| Compound | Symmetry | Case | Functional | Mean-field Néel temperature by the fit to orders [K] | Curie-Weiss temperature by the fit to orders [K] | Magnon bandwidth by the fit to orders [meV] | Magnon speed by the fit to orders [km/s] |
|---|---|---|---|---|---|---|---|
| MoMgNa2O4 | Pmn21 | transition: Néel | r²SCAN fit to orders | 202 | -210 | 53 | 36.1 |